DFT results

ordered GaAs0.25Sb0.75 (space group R3m, no. 160) | MACE-MPA-0+D3(BJ) (machine-learned potential) | volume of the conventional unit cell (hexagonal axes, 48 atoms) 1308 Å³
Ti2VSi3C6 (space group P3m1, no. 156) | MACE-MPA-0 (machine-learned potential) | volume of the conventional unit cell 138.9 Å³ | number of atoms in the cell 12
AgCs5Br4 (space group I4/mmm, no. 139) | r2SCAN-L | volume of the conventional unit cell (20 atoms) 980.7 Å³
Ta2MgO6 (space group P-31m, no. 162) | r²SCAN | volume of the conventional unit cell 104.9 Å³ | number of formula units Z 1 | volume per atom 11.66 Å³
GaO (space group Pbca, no. 61) | r²SCAN | volume of the conventional unit cell 229.1 Å³ | number of formula units Z 8
NbNaS2 (space group P63/mmc, no. 194) | PET-OMat-S+D3(BJ) (machine-learned potential) | volume of the conventional unit cell 139.2 Å³ | number of atoms in the cell 8 | volume per atom 17.40 Å³
MoVGeSi3 (space group Amm2, no. 38) | PET-OMat-S (machine-learned potential) | volume of the conventional unit cell 164.4 Å³ | number of formula units Z 2
thortveitite-type Y2Si2O7 | SevenNet-l3i5 (machine-learned potential) | volume of the conventional unit cell (Z = 2) 295.4 Å³ | volume per atom 13.43 Å³
Zn3Pb2S4Se (space group R3m, no. 160) | PBEsol | volume of the conventional unit cell (hexagonal axes) 737.6 Å³ | number of formula units Z 3 | volume per atom 24.59 Å³
GaHf3 (space group Pm-3n, no. 223) | r²SCAN | volume of the conventional unit cell 159.7 Å³ | number of formula units Z 2
CsCd4As3 (space group P4/mmm) | r²SCAN | volume of the conventional unit cell 224.6 Å³ | number of atoms in the cell 8 | volume per atom 28.08 Å³
CuRh8 (space group I4/mmm, no. 139) | r2SCAN+rVV10 | volume of the conventional unit cell 241.6 Å³ | number of formula units Z 2 | volume per atom 13.42 Å³